Compound & Symmetry & Functional & Depth of the self-trapped electron's level [eV] & Electron self-trapping energy [eV] & Self-trapping energy of an electron on a metal or metalloid [eV] \\
\hline
Rb3Bi2(PO4)3 & C2/c & r2SCAN & 3.14 & 1.36 & 1.36 \\